DFT results

Q: What does HSE06 hybrid DFT give for BaNdCuO₂(BO₃) (P4bm) (remark: 4f levels left out)?
A: The computed bandgap is 2.8 eV.

Task: estimate the HSE06 hybrid DFT result for Sn₂Ge₂SeTe₃ (Pm) (+1.6% uniaxial deformation along [010]).
Answer: computed bandgap 0.7 eV

Q: What does DFT-LDA give for Sc₂CuAl₃ (P3m1)?
A: The computed bandgap is 0.0 eV.

Q: What does HSE06 hybrid DFT give for Cs2RbTlCl4 (P2/m)?
A: The computed bandgap is 5.0 eV.

Q: What does M06-SX give for 1T-PtS₂?
A: The computed bandgap is 1.4 eV.
As measured, it has a band gap of 0.95 eV.

Q: What does HSE06 hybrid DFT give for RbBaUS₄ (I4mm)?
A: The computed bandgap is 2.1 eV.

Task: estimate the r2SCAN meta-GGA result for Sc₃AsSe₂ (C2/m).
Answer: computed bandgap 0.0 eV